Calculated properties

According to r2SCAN meta-GGA, Li4(BH4)(NH2)3 [I213] (remark: without LO-TO splitting) has a highest phonon wavenumber at q = 0 (without LO–TO splitting) of 3497 cm-1.
At the DFT (PBE) level, Ta2Ir [I4/mcm] shows a crystallographic density Dx of 17.42 g/cc, an energy above the convex hull of competing phases of 97 meV atom⁻¹, a cohesive energy (E_coh) of 8.29 eV per atom and a total DOS at the Fermi energy of 0.87 per eV per atom.
At the DFT (PBEsol) level, 6H-silicon carbide [P63mc] (+1.5% uniaxial strain along [0001]) (remark: doubtful) shows an average electron effective mass of 0.64 m_e. Experiment gives unstrained SiC (6H, P63mc) an electron mass of 0.69 m_e.
At the r2SCAN+rVV10 level, Ca6CBi2O [Fm-3m] shows a crystallographic density Dx of 4.82 g/cc, an energy above the convex hull of competing phases of 18 meV atom⁻¹ and a cohesive energy (E_coh) of 4.16 eV per atom.